r2SCAN meta-GGA run on non-crystalline B15Co51Cr34 (remark: a learned potential made the glass) finished: phonon heat capacity C_v(100 K) in the harmonic approximation = 0.231 J/(g K), phonon heat capacity C_v(150 K) in the harmonic approximation = 0.328 J/(g K), phonon heat capacity C_v(200 K) in the harmonic approximation = 0.385 J/(g K), phonon heat capacity C_v(250 K) in the harmonic approximation = 0.419 J/(g K), phonon heat capacity C_v(300 K) in the harmonic approximation = 0.441 J/(g K), phonon heat capacity C_v(400 K) in the harmonic approximation = 0.466 J/(g K)